Q: What does SG4 give for BaSr3In4N4 in I4mm?
A: The unit-cell volume is 504.5 Å³ and the number of formula units Z is 2.

Q: What does GGA-PBEsol give for Pt5GaAs in P4/mmm?
A: The volume of the conventional unit cell is 109.0 Å³ and the number of formula units Z is 1.

Q: What does PET-OMat-S (machine-learned potential) give for Ag2HgSiS2Te2 in Aem2?
A: The conventional cell volume (Z = 4) is 911.9 Å³.

Q: What does N12 give for Ba3Pd3Zn3GaSi2 in Cm?
A: The unit cell volume (24 atoms) is 554.2 Å³.

Q: What does r²SCAN give for Sn2Ge3S2Se3 in R3m?
A: The unit cell volume (hexagonal axes) is 735.2 Å³ and the number of atoms in the cell is 30.

Task: estimate the r2SCAN+rVV10 result for Ba8Bi4O3 in C2.
Answer: unit cell volume 1059 Å³ and number of formula units Z 2

Task: estimate the DFT-LDA result for YPd7 in Fm-3m.
Answer: unit-cell volume 485.0 Å³ and number of formula units Z 4

Task: estimate the SevenNet-0 (machine-learned potential) result for Ni3Si5Bi in P3m1.
Answer: unit-cell volume 139.1 Å³, number of atoms in the cell 9 and volume per atom 15.46 Å³